DFT results

According to r²SCAN+U, GaCrF4 (C2/c) has a distance between the nearest chromium and fluorine atoms of 1.90 Å and a distance between the nearest gallium and fluorine atoms of 2.22 Å. According to r²SCAN+U, NiFeF4 (Pnc2) has a Néel transition temperature of 51 K, a mean-field transition temperature TMF of 68 K, a Weiss temperature of -63 K, a magnon bandwidth of 17 meV, a maximum magnon velocity of 3.8 km/s and a spin-wave velocity along the slowest direction of 2.9 km/s. According to DFT-r2SCAN, Mg2IrIn3 (P63/mmc) has an imaginary dielectric function ε2 (interband only) at 3 eV of 15 and an imaginary dielectric function ε2 (interband only) at 5 eV of 6.7. At the SCAN level, ordered Ge0.5Si0.5O2 (Cmmm) shows an average volume per atom of 8.6 A^3/atom. At the r²SCAN+rVV10 level, C4H8ClF2NO2 (P21/c) shows a size of the Cl NMR quadrupolar coupling CQ of 9.90 MHz and a highest nuclear quadrupole resonance frequency of chlorine of 4.96 MHz. At the HSEsol level, ZnSb2Te4 (Fd-3m) shows an average volume per atom of 32.2 A^3/atom. According to DFT-HSE06, a-Ge–As–Te (13 at.% Ge, 38 at.% As and 49 at.% Te) (remark: a learned potential made the glass) has a calculated bandgap without tail states of 1.401 eV. According to AM05, C40 TiSi2 (P6_222) has an average DOS within approximately ±0.4 eV of the Fermi level of 0.431 states/eV per atom. According to DFT-r2SCAN, TiCu4Al (Cmmm) has a heat of formation of -0.22 eV per atom. At the DFT-r2SCAN level, Sc2Ni4AlGe3 (P-4m2) shows a size of the Al NMR quadrupolar coupling CQ of 5.68 MHz and a highest nuclear quadrupole resonance frequency of aluminum of 1.70 MHz. According to r²SCAN shifted to the HSE06 gap, SrEu2Ti2O7 (I4/mmm) has a RI (long-wavelength limit) of 3.55, a high-frequency dielectric constant of 12.6, a refractive index n (λ = 589 nm) of 1.46, a birefringence Δn at long wavelengths of 0.529, a Δn(589 nm) of 0.513 and an absorption threshold for vertical transitions at α = 1 μm⁻¹ of 0.77 eV. At the DFT-r2SCAN level, Y3Cu2Sn4 (C2/m) shows a worst-axis resistivity scaling figure of merit ρ0 × λ of 34.8 ×10⁻¹⁶ Ω m². At the DFT-r2SCAN level, ScZrTiOs3 (P4mm) shows a heat of formation of -0.61 eV per atom. At the DFT-r2SCAN level, FeNb4S8 (P6_3/mmc) shows a heat of formation of -1.21 eV per atom. According to r²SCAN+rVV10, SiH3F (P2_1/c) has a mean Bader effective charge QB of Si of 2.94 e, a mean Bader effective charge QB of H of -0.68 e and a mean Bader effective charge QB of F of -0.89 e. According to r²SCAN with HSE06 band edges, holmium incorporated on the tellurium sublattice (HoTe) in α-TeO2 (in the growth regime where the defect forms most readily) has a formation energy at the VBM for charge state -1 of 3.09 eV. At the DFT-r2SCAN level, ZnGa5Bi (P4/mmm) shows a real part of the dielectric constant at a wavelength of 633 nm of -45 and an ε2 at 633 nm of 23. At the DFT-r2SCAN level, UNi2Al3 (P6/mmm) shows a maximum local spin magnetic moment μ_spin within a sphere of 2.18 μB. At the DFT-r2SCAN level, ZrBe (Cmcm) shows a size of the Be NMR quadrupolar coupling CQ of 0.444 MHz and a highest nuclear quadrupole resonance frequency of beryllium of 0.222 MHz. At the r²SCAN + SOC level, NbIrSi (Pnma) (remark: The undoped crystal's own electrons and holes change the coefficient by 10 μV/K or more up to 10²¹ per cm³ at 300 K, up to 10²¹ at 600 K and up to 10²¹ at 900 K, and the second set's often at heavier doping and lower temperature too. Those values, of which some even have their sign reversed, hang on the overlap, and on giving electrons and holes the same relaxation time. HSE06 gives these bands no gap) shows an intrinsic electrical conductivity in the a direction divided by the relaxation time at 300 K of 62 ×10¹⁸ per Ω m s, an intrinsic electrical conductivity in the a direction divided by the relaxation time at 600 K of 59 ×10¹⁸ per Ω m s, an intrinsic electrical conductivity in the a direction divided by the relaxation time at 900 K of 59 ×10¹⁸ per Ω m s, an undoped electrical conductivity over relaxation time along the b axis at 300 K of 74 ×10¹⁸ per Ω m s, an undoped electrical conductivity over relaxation time along the b axis at 600 K of 75 ×10¹⁸ per Ω m s and an undoped electrical conductivity over relaxation time along the b axis at 900 K of 79 ×10¹⁸ per Ω m s. According to r²SCAN+rVV10, TaSb3S8 (R-3m) has an average volume per atom of 23.6 A^3/atom. According to r²SCAN+rVV10, GaTeS3 (P2_1/c) has a heat of formation of -0.35 eV per atom. According to DFT-r2SCAN, La2Ni5Ir5 (Pmmm) has a minimum Ni–Ni interatomic distance of 2.45 Å, a distance between the nearest nickel and iridium atoms of 2.51 Å and a distance between the nearest lanthanum and nickel atoms of 2.97 Å. According to r²SCAN with HSE06 band edges, the aluminum self-interstitial (Al(i)) in Al7BN8 (Cm) has a number of singly occupied orbitals in the +3 charge state of 0.00, a number of singly occupied orbitals in the +2 charge state of 1, a number of singly occupied orbitals in the +1 charge state of 0.00 and a number of singly occupied orbitals in the 0 charge state of 1. According to DFT-PBEsol, TiNiSi (P4/nmm) has a softest optical mode frequency at q = 0 (negative if unstable) of 171.6 cm⁻¹, a basal-plane ρe-ph at 300 K of 31.40 μΩ-cm, a c-axis resistivity due to electron-phonon scattering at 300 K of 37.25 μΩ-cm, an EPC constant λ of 0.166 and an electron MFP at 300 K of 8.650 nm. At the DFT-HSE06 level, Pm4N2S3 (C2/m) (remark: 4f levels left out) shows a calculated bandgap energy of 2.09 eV. According to r²SCAN+DMFT at 600 K, kagome FeSn (P6/mmm) (double counting: following, bands: r2scan, kelvin: 600) has a magnetic-ion PDOS normalized to the total DOS at the poorer DMFT gap edge (0 when the gap is absent or determined by a wide band) of 0.00 %. According to revPBE, zinc-blende BP has a total (electronic + ionic) dielectric constant of 9.2. When BP (F-43m) is measured, the static permittivity is 11 (zincblende, 300 K). According to DFT-r2SCAN, CrAu14Zn (Amm2) has a heat of formation of -0.03 eV per atom. According to r²SCAN+rVV10, TlTbSe2 (R-3m) (remark: 4f levels left out) has an energy above the hull (EAH) of 0.0 meV/atom, a density ρ of 7.56 g/cm3 and a DFT+SOC formation energy of -1.575 eV per atom. Experimentally, TlTbSe2 (monoclinic) has a density of 7.22 g/cm³ (X-ray). At the r²SCAN shifted to the HSE06 gap level, Na3Y3TcO8 (R-3m) shows a RI (long-wavelength limit) of 1.86, a high-frequency dielectric constant of 3.45, a refractive index n (λ = 589 nm) of 1.89, a birefringence Δn at long wavelengths of 0.140, a Δn(589 nm) of 0.154 and an Abbe's number of 33. According to r²SCAN+SOC, TaPtGe (Pnma) has an average volume per atom of 15.9 A^3/atom.